vacancy-ordered double perovskite Cs2TiBr6 was studied in r2SCAN+rVV10, where its cell volume (Z = 4) equals 1201 Å³.

TaNb3 (space group P2/m, monoclinic) was studied in DFT (LDA), where its cell volume (4 atoms) equals 68.72 Å³.

Ag3ScCl6 (space group R-3) was studied in MACE-MPA-0 (machine-learned potential), where its cell volume (hexagonal axes, 30 atoms) equals 744.3 Å³ and its volume per atom equals 24.81 Å³.

Ca2CuO3 (space group Immm, orthorhombic) was studied in DFT-PBEsol, where its cell volume equals 147.3 Å³ and its number of atoms in the cell equals 12.

Within MS0, CaAl2O4 (space group Fd-3m, cubic) is found to have a cell volume (Z = 8) of 609.5 Å³ and a volume per atom of 10.88 Å³.

Within DFT-PBEsol, Ir2Pt (space group I4/mmm) is found to have a cell volume of 86.41 Å³ and a number of formula units Z of 2.

Within DFT-PBEsol, HfTaC2 (space group R-3m, rhombohedral) is found to have a cell volume (hexagonal axes) of 138.2 Å³ and a number of atoms in the cell of 12.

MgAgAuGeS4 (space group I-4, tetragonal) was studied in MACE-MPA-0 (machine-learned potential), where its cell volume equals 364.0 Å³ and its number of atoms in the cell equals 16.

Cr2Ta2O11 (space group P21/m) was studied in r2SCAN+U, where its cell volume equals 444.9 Å³ and its number of atoms in the cell equals 30.

GeSb2S4 (space group I-4m2, tetragonal) was studied in DFT (r2SCAN), where its cell volume (14 atoms) equals 321.7 Å³.

PbCu4Au3O12 (space group Im-3, cubic) was studied in r2SCAN+U, where its cell volume equals 421.6 Å³ and its number of formula units Z equals 2.

B3As2Sb (space group I-4m2, tetragonal) was studied in DFT (LDA), where its cell volume (12 atoms) equals 175.1 Å³.

Within DFT-PBEsol, CrTi2NbN4 (space group R3m, rhombohedral) is found to have a cell volume (hexagonal axes) of 225.3 Å³, a number of formula units Z of 3 and a volume per atom of 9.386 Å³.

GaAl3As4 (space group P-43m, cubic) was studied in DFT (r2SCAN), where its cell volume equals 182.7 Å³ and its number of atoms in the cell equals 8.

Within PBE+D3(BJ), CdSe (space group P4/nmm, tetragonal) is found to have a cell volume of 96.98 Å³ and a number of formula units Z of 2.

Li3Al2Ge3 (space group P6_3/mcm, hexagonal) was studied in DFT (r2SCAN), where its cell volume equals 272.8 Å³, its number of formula units Z equals 2 and its volume per atom equals 17.05 Å³.

Sr2Ca2Sb2Se (space group I4/mmm, tetragonal) was studied in DFT (r2SCAN), where its cell volume equals 489.6 Å³ and its number of atoms in the cell equals 14.

CaC2O4 (space group Pmna, orthorhombic) was studied in DFT (r2SCAN), where its cell volume (28 atoms) equals 437.1 Å³.

Within PET-OMAD-S (machine-learned potential), Ag2HgGeS3Te (space group Cm, monoclinic) is found to have a cell volume of 385.2 Å³, a number of formula units Z of 2 and a volume per atom of 24.07 Å³.

Within PET-OMAD-S (machine-learned potential), zinc-blende SnGe is found to have a cell volume of 228.1 Å³, a number of formula units Z of 4 and a volume per atom of 28.51 Å³.

Within SevenNet-0 (machine-learned potential), chalcopyrite MgSiP2 is found to have a cell volume (16 atoms) of 339.2 Å³.

Within PBE+D3(BJ), MoReSe4 (space group P-6m2, hexagonal) is found to have a cell volume of 116.9 Å³, a number of formula units Z of 1 and a volume per atom of 19.49 Å³.

Sr7Pb2Nb2N6 (space group C2, monoclinic) was studied in DFT (r2SCAN), where its cell volume equals 806.8 Å³, its number of atoms in the cell equals 34 and its volume per atom equals 23.73 Å³.

Within DFT-PBEsol, CoPt6Fe5 (space group Cmmm, orthorhombic) is found to have a cell volume (Z = 2) of 320.0 Å³ and a volume per atom of 13.33 Å³.